Task: estimate the PET-OMat-S (machine-learned potential) result for CdPbSSe (space group P3m1).
Answer: cell volume 388.8 Å³ and number of formula units Z 3

Task: estimate the HISS result for Ir2Rh3Ni2 (space group P-1).
Answer: unit cell volume (Z = 1) 89.00 Å³

Q: What does DFT-PBEsol give for Ti6Mn3Tl2In (space group Cmmm) (remark: doubtful: it relaxed to a cell whose proportions differ from the given one's by over 8%)?
A: The volume of the conventional unit cell (24 atoms) is 380.8 Å³ and the volume per atom is 15.86 Å³.

Task: estimate the SevenNet-0 (machine-learned potential) result for HfTaNbN3 (space group Imm2).
Answer: unit-cell volume (12 atoms) 135.5 Å³

Task: estimate the DFT-r2SCAN result for HfGe3 (space group Cmcm).
Answer: conventional cell volume 3019 Å³ and number of atoms in the cell 160

Q: What does r²SCAN+U give for MnRhZrO5 (space group P21/c)?
A: The unit cell volume is 690.6 Å³, the number of formula units Z is 8 and the volume per atom is 10.79 Å³.

Task: estimate the PBE+D3(BJ) result for Rb2Na2Se3S3 (space group Cm).
Answer: volume of the conventional unit cell 540.2 Å³ and number of formula units Z 2

Q: What does r²SCAN+SOC give for MoAl (space group Cmcm)?
A: The cell volume (Z = 4) is 120.9 Å³.